{"formula": "KTi4GeO2Te2", "sg": "P4/mmm", "case": "compare: mixture", "xc": "LDA against the same mixture relaxed again", "LDA energy relative to the mixture of competing phases [meV atom⁻¹]": 42}